Calculated properties

We ran DFT-PBE on Zr₆B₂S₇ (P3̄1m) and found that its total spin moment is 0.00 μB per formula unit.
When Sr₂MnFeO₆ (Fm3̄m) is calculated with DFT-PBE, the total spin moment is 6.99 μB per formula unit.